First-principles data

Formula & Symmetry & System & Functional & Remark & Result \\
\hline
orthorhombic NbZn$_{16}$ & Cmcm & neutral Zn-site vacancy, 8g site at (0.16, 0.64, 0.25), under Zn-rich conditions & r2SCAN & - & formation energy before geometry optimization 0.69 eV; change in net magnetisation 0.0 Bohr magnetons \\
BaCu2O2 & I41/amd & at 9 GPa & PBEsol & - & computed band gap 1.35 eV \\
hexagonal Er$_{3}$CuGeS$_{7}$ & P6$_{3}$ & - & r2SCAN & - & excess energy of the non-polar reference phase over the polar crystal 216 meV per atom \\
orthorhombic CsEu(BH$_{4}$)$_{3}$ & P2$_{1}$2$_{1}$2 & - & r2SCAN & - & conduction-band effective mass 0.81 m₀ \\
orthorhombic Sr$_{3}$PdAs$_{4}$ & Immm & +2.4% biaxial (001) strain at constant perpendicular cell length & PBEsol & without LO-TO splitting & maximum zone-center phonon frequency (no LO-TO splitting) 219 cm^-1 \\
hexagonal ordered Zr$_{0.5}$Ti$_{0.5}$B$_{2}$ & P6/mmm & SL with (m, n) = (2, 2) & r2SCAN & - & basal-plane resistivity due to electron-phonon scattering at room temperature 5.997 μΩ·cm; phonon-limited resistivity along the c axis at room temperature 8.515 μΩ·cm; electron-phonon coupling parameter 0.135; mean free path l$_{e}$ of conduction electrons at room temperature 37.81 nm \\
tetragonal CaLa$_{3}$Cu$_{4}$ & P4/mmm & - & r2SCAN & - & EFG V$_{zz}$ (Ca) 0.01 ×10²¹ V/m²; EFG V$_{zz}$ (Cu) 0.72 ×10²¹ V/m²; (V$_{xx}$ − V$_{yy}$)/V$_{zz}$ at the Cu site 0.00; magnitude of e²qQ/h at the Cu site 3.85 MHz; highest Cu NQR frequency 1.92 MHz \\
tetragonal scheelite LuNbO$_{4}$ & - & Lu-on-Nb antisite & HSE06 & - & (+1/0) charge transition level above the VBM 0.99 eV; (+1/0) charge transition level below the CBM 4.36 eV; (0/−2) charge transition level above the VBM 1.21 eV; (0/−2) charge transition level below the CBM 4.14 eV \\
monoclinic CdSn$_{5}$Br$_{12}$ & C2/m & - & r²SCAN+rVV10 & - & EFG V$_{zz}$ (Cd) 0.94 ×10²¹ V/m²; (V$_{xx}$ − V$_{yy}$)/V$_{zz}$ at the Cd site 0.15 \\
Cr3Ni & Pm-3n & -0.5% biaxial strain in the (001) plane & PET-OMat-S (machine-learned potential) & - & mean atomic volume 11.2 Å³/atom \\
Sc8Ag & I4/mmm & - & r2SCAN & - & per-atom electron population of the occupied Sc(3d) states 1.9; mean energy of the filled scandium 3d states measured from the Fermi level -0.92 eV; per-atom electron population of the occupied Ag(4d) states 9.7; mean energy of the filled silver 4d states measured from the Fermi level -5.09 eV \\
hexagonal ordered Si$_{0.5}$Ge$_{0.5}$ & P$\bar{6}$m2 & under biaxial strain of -0.75% in the (10$\bar{1}$0) plane & HSE06 & - & c-axis length 12.74 angstrom; D$_{calc}$ 3.972 g cm⁻³; mean nearest-neighbour (NN) spacing 2.377 angstrom; shortest Ge–neighbor distance in the first coordination shell 2.384 angstrom; longest Ge–X distance (X = first-shell neighbor) 2.460 angstrom; perpendicular strain ε$_{⊥}$ along the (10$\bar{1}$0) normal 0.332 % \\
hexagonal Ti$_{6}$GaSb$_{2}$ & P$\bar{6}$2m & - & r2SCAN & - & real part of the dielectric function at 633 nm 0.18; imaginary permittivity ε″ at 633 nm 16 \\
sulvanite-type Cu$_{3}$VTe$_{4}$ & - & 300 K & r²SCAN+rVV10 & - & median mean free path of heat-carrying phonons 110 nm; median velocity of the phonons responsible for heat conduction 1.6 km/s; median phonon lifetime (heat-carrying modes) 62 ps \\
trigonal BaTiTeO$_{6}$ & P312 & 300 K & r2SCAN & - & 50% quantile of the κ$_{L}$-weighted phonon frequency distribution 60 cm^-1; 90% quantile of the κ$_{L}$-weighted phonon frequency distribution 178 cm^-1 \\
trigonal YZrNi$_{2}$P$_{2}$ & P$\bar{3}$m1 & - & r2SCAN & - & mean atomic volume 15.8 Å³/atom \\
Ga2SnGeO7 & Cm & - & MACE-MPA-0 (machine-learned potential) & - & wavenumber of the lowest-lying optical phonon at the Brillouin zone centre (negative if imaginary) -75.91 cm^-1 \\
tetragonal ordered CuIn$_{0.5}$Ga$_{0.5}$Se$_{2}$ & I$\bar{4}$ & uniaxially strained by +2% along [110] & SevenNet-0 (machine-learned potential) & - & wavenumber of the lowest-lying optical phonon at the Brillouin zone centre (negative if imaginary) 48.34 cm^-1 \\
La2CuAu4Al3 & P-4m2 & - & r2SCAN & - & modulus of rigidity 25.8 GPa; modulus of elasticity 71.4 GPa; negative ratio of transverse to axial strain 0.38; D$_{calc}$ 9.76 g cm⁻³; bulk modulus B 102 GPa; universal elastic anisotropy (A$_{U}$) 0.98 \\
tetragonal CaMoO$_{4}$(112)/cubic BeS(110) interface & - & - & r²SCAN+rVV10 & - & interface separation energy 0.67 J/m^2; minimum atom–atom distance between film and substrate 1.57 angstrom; interface dipole Δ -1.10 eV \\
monoclinic Ba$_{2}$Cu$_{2}$HfSe$_{5}$ & C2/m & - & r²SCAN+rVV10 & - & pressure derivative of the band gap -38.2 meV/GPa; computed V(dE_g/dV) 2.03 eV; computed hydrostatic deformation potential of the lowest direct gap (dE/d ln V) 1.46 eV; bulk modulus B 53.0 GPa \\
tetragonal NiPdCuSn & I$\bar{4}$m2 & - & r2SCAN & - & per-atom electron population of the occupied Ni(3d) states 9.0; mean energy of the filled nickel 3d states measured from the Fermi level -1.69 eV; per-atom electron population of the occupied Pd(4d) states 9.4; mean energy of the filled palladium 4d states measured from the Fermi level -3.81 eV; per-atom electron population of the occupied Cu(3d) states 9.8; mean energy of the filled copper 3d states measured from the Fermi level -3.07 eV \\
SiGe(110)–CaAu$_{5}$ interface & - & - & r²SCAN with HSE06 band edges & this method failed its lab check & electron barrier height 0.80 eV; hole barrier height 0.24 eV \\
rhombohedral MoS$_{2}$(0001)/tetragonal ScVO$_{4}$(101) heterostructure & - & - & r²SCAN+rVV10 with HSE06 band edges & - & ΔE$_{v}$ (film relative to the substrate) 1.58 eV; ΔE$_{c}$ (film relative to the substrate) -1.15 eV \\